First-principles data

compound  space group  method  remark  result
RhCu6Au  P4/mmm  r²SCAN  -  worst-axis ρ0λ 11.4 ×10⁻¹⁶ Ω m²
orthorhombic rubidium magnesium indium fluoride RbMgInF6  Imma  r²SCAN  -  energy above the convex hull 17 meV/atom; atomisation energy per atom 4.35 eV atom⁻¹; density ρ 3.75 g cm⁻³
monoclinic C12H10CuN6S2  C2/c  r²SCAN+rVV10  -  mean Bader basin volume V_Bader of Cu 11.0 Å^3; mean Bader basin volume V_Bader of C 9.6 Å^3; mean Bader basin volume V_Bader of N 15.3 Å^3; mean Bader basin volume V_Bader of H 5.1 Å^3; mean Bader basin volume V_Bader of S 30.0 Å^3
SnNbS2  P63/mmc  r²SCAN  -  electron occupation of the 5s subshell per tin atom 1.7; EF-referenced center of mass of the occupied Sn 5s partial DOS -6.59 eV; electron occupation of the 5p subshell per tin atom 2.1; electron occupation of the 4d subshell per niobium atom 4.2; electron occupation of the 3p subshell per sulfur atom 4.4; EF-referenced center of mass of the occupied S 3p partial DOS -3.92 eV
monoclinic In5P2As2Sb  Cm  GFN1-xTB (tight binding)  without LO-TO splitting  top zone-centre optical mode 333 1/cm
rhombohedral rubidium thallium lanthanum chloride RbTl2LaCl6  R3  HSE06  -  theoretical minimum vertical gap between the valence and conduction bands 5.45 eV; theoretical SOC-corrected band gap 4.90 eV; theoretical direct gap Eg,dir with spin-orbit coupling included 5.04 eV
Mg3NiO4  Pm-3m  r²SCAN+U  -  theoretical energy of the absorption threshold above the fundamental gap 0.40 eV; 589 nm birefringence 0.000; optical constant n at 589 nm 1.94
monoclinic CrAgO3F  C2/m  r²SCAN  -  low-frequency dielectric constant 6.9